Crystal & Symmetry & Theory & Remark & Net moment per formula unit [μB] \\
\hline
Fe2TiSnH2 & Amm2 & DFT-PBE & another spin order may be lower & 2.37 \\
PtRhCoNb & Pmmm & DFT-r2SCAN & - & 0.00 \\
BaLaGaHfO6 & R3 & DFT-r2SCAN & - & 0.00 \\
RuNOF3 & Aea2 & optB86b-vdW & - & 0.00 \\
Ca4SbPO & I4mm & r2SCAN+rVV10 & - & 0.00 \\
NaN3 & I-4m2 & DFT-r2SCAN & - & 0.00 \\
Zr2SrLiF11 & C2/m & DFT-r2SCAN & - & 0.00 \\
C3H5N3S2 & P1 & r2SCAN+D4 & - & 0.00 \\
V3GeC2 & P6_3/mmc & DFT-r2SCAN & - & 0.00 \\
Ga2SeS & P3m1 & rev-vdW-DF2 & - & 0.00 \\
FeYKCl6 & P312 & TPSS & another spin order may be lower & 4.00 \\
Bi2PbO5 & Pnma & r2SCAN+rVV10 & - & 0.00 \\
Fe64SnSi63 & Pm-3m & DFT-PBEsol & - & 0.00 \\
ReAg2F6 & P-31m & DFT-r2SCAN & the magnetic order is undecided & 0.00 \\
Cu2RbCl3 & Cmcm & DFT-HSE06 & - & 0.00 \\
cubic BaSnO3 & Pm-3m & DFT-PBEsol & - & 0.00 \\
Ba9O8 & I4/mmm & r2SCAN+rVV10 & - & 0.00 \\
VTaSi & P-62m & DFT-HSE06 & - & 1.33 \\
TaVNi & Cmcm & DFT-r2SCAN & the magnetic order is undecided & 1.13 \\
HfMoTc & Imma & DFT-r2SCAN & - & 0.00 \\
VAlCa2O6 & P2_1 & DFT-r2SCAN & - & 0.00 \\
Mn5Ge4O18 & P-42_1m & DFT-r2SCAN & the magnetic order is undecided & 0.00 \\
Ru2SO6 & P2_12_12_1 & r2SCAN+rVV10 & - & 0.00 \\
VTiS4 & P-3m1 & HSE06+D3(BJ) & another spin order may be lower & 1.00 \\